Simulation summary

Q: What does r²SCAN give for BiAuOTe [P4/nmm]?
A: The mean Bader basin volume (Bi) is 20.1 Å³, the mean Bader basin volume (Au) is 21.2 Å³, the mean Bader basin volume (O) is 12.9 Å³ and the mean Bader basin volume (Te) is 30.1 Å³.

Task: estimate the r2SCAN + spin-orbit coupling result for holes in FePTe [P21/c] (remark: The undoped crystal's own electrons and holes change the coefficient by 10 μV/K or more up to 10¹⁹ per cm³ at 900 K, and the second set's often at heavier doping and lower temperature too. Those values, of which some even have their sign reversed, hang on the gap, and on giving electrons and holes the same relaxation time. r2SCAN usually makes a gap too narrow).
Answer: Seebeck coefficient at 900 K (doping 1e+18 per cm³) -198 μV/K, Seebeck coefficient at 900 K (doping 1e+19 per cm³) 437 μV/K, Seebeck coefficient at 900 K (doping 1e+20 per cm³) 447 μV/K and Seebeck coefficient at 900 K (doping 1e+21 per cm³) 253 μV/K

Task: estimate the r2SCAN with HSE06's shift result for Te53Si40Ge7 glass (remark: a learned potential made the glass).
Answer: refractive index at 1550 nm 3.175

Task: estimate the r²SCAN result for Gd2Ru3Pt [R-3m] (remark: doubtful).
Answer: bulk modulus 161 GPa

Task: estimate the r2SCAN+U result for SrMnSbO6 [P312].
Answer: log moment slope with log volume 0.60 and hydrostatic bulk modulus 94.2 GPa

Task: estimate the HSE result for interstitial H in Hg2P2O7·2H2O [P-1].
Answer: transition level above valence band (+1/-1) 3.21 eV and transition level below conduction band (+1/-1) 0.56 eV

Q: What does PBEsol+DMFT give for Ti3Cu4 [I4/mmm] (uniaxial strain ε = -0.8% along [001])?
A: The largest lasting moment of a d shell in the paramagnet is 0.360 μB, the largest instantaneous moment of a d shell is 1.698 μB and the mass enhancement of the quasiparticles is 1.337.

Q: What does r2SCAN with HSE06 band edges give for the Ca_i defect in perovskite calcium zirconium sulfide [Pnma] (in the growth limit that most favours this defect) (remark: further charges may be stable)?
A: The formation energy with Fermi level in mid gap is 1.44 eV.